{"formula": "Y2CuAgSn", "sg": "Amm2", "case": "at 6 gigapascals", "xc": "PET-OMAD-S (machine-learned potential)", "remark": "without LO-TO splitting", "top zone-centre optical mode [cm^-1]": 220}